PET-OMAD-S+D3(BJ) (machine-learned potential) predicts that HfZrPtS6 (P3m1) has an average volume per atom of 19.0 Å³/atom.
r²SCAN predicts that CaH2P4O12 (P21/c) has a lattice vibrational free energy at 50 K of 119 meV per atom, a lattice vibrational free energy at 100 K of 117 meV per atom, a lattice vibrational free energy at 200 K of 110 meV per atom, a lattice vibrational free energy at 298 K of 97 meV per atom, a lattice vibrational free energy at 600 K of 29 meV per atom and a lattice vibrational free energy at 1000 K of -108 meV per atom.
r²SCAN gives Zr2AuP (R-3m) a Re εr at 633 nm wavelength of 0.29 and a dielectric loss factor ε″ at 633 nm wavelength of 15.
r2SCAN+rVV10 predicts that Tl5ScSe4 (C2/m) has a mean Tl Bader volume of 31.2 Å3, a mean Sc Bader volume of 11.2 Å3 and a mean Se Bader volume of 31.3 Å3.
r²SCAN predicts that BaZn2Ge2 (I4/mmm) has a mean atoms-in-molecules (AIM) charge on Ba of 1.23 e, a mean atoms-in-molecules (AIM) charge on Zn of -0.09 e and a mean atoms-in-molecules (AIM) charge on Ge of -0.53 e.
r2SCAN+rVV10 with HSE06 band edges predicts that La vacancy in KLaS2 (R-3m) (in the growth that favours it most) (remark: further charges may be stable) has a formation energy at the VBM for charge state -3 of 7.85 eV.
HSE06 predicts that TlCu4F7 (Immm) has a calculated bandgap Eg for a single spin orientation of 4.17 eV.
HSE06 predicts that GdInSe2 (R-3m) has a calculated Eg (direct) of 1.29 eV and a calculated band gap in the presence of spin-orbit coupling of 1.26 eV.
SevenNet-l3i5 (machine-learned potential) predicts that CaNi2AgZn2 (P-3m1) has an average volume per atom of 17.1 Å³/atom.
PBEsol+U gives Sr2CuO2F2 (I4/mmm) (remark: without LO-TO splitting) a highest optical phonon frequency at Γ of 480 1/cm.
r2SCAN+SOC gives a (10-10)-oriented surface of Ca2Pd4InSn (P-3m1) (d_slab = 3.9 Å) a surface energy γ of 1.23 J m⁻².
r2SCAN+rVV10 shifted to the HSE06 gap predicts that Na2InNpCl6 (R3) has a n⊥c (λ = 589 nm) of 1.77 and a refractive index nc at 589 nm of 1.78.